Calculated properties

DFT-PBE predicts that cubic perovskite Br3CsPb has a unit cell volume (Z = 1) of 215.4 Å³. DFT-r2SCAN predicts that ClLaTe [P4/nmm, #129] has a unit cell volume of 173.0 Å³, a number of atoms in the cell of 6 and a volume per atom of 28.84 Å³. r²SCAN+D4 predicts that AsGa2In3Sb4 [Imm2, #44] has a unit cell volume (20 atoms) of 617.8 Å³. DFT-r2SCAN gives Ba2LiO6Os [Fm-3m, #225] a unit cell volume of 532.0 Å³, a number of atoms in the cell of 40 and a volume per atom of 13.30 Å³. DFT-r2SCAN gives La3Pd12Zr [P4/mmm, #123] a unit cell volume (16 atoms) of 285.9 Å³ and a volume per atom of 17.87 Å³. DFT-PBEsol gives GeMg4Si [P4/mmm, #123] a unit cell volume of 127.5 Å³ and a number of atoms in the cell of 6. MACE-MPA-0 (machine-learned potential) predicts that N3TaTiW [P-6, #174] has a unit cell volume of 63.93 Å³ and a number of formula units Z of 1. DFT-HSE06 gives BaVO2 [R-3m] (remark: not the ground state) a unit cell volume (hexagonal axes, Z = 3) of 171.7 Å³.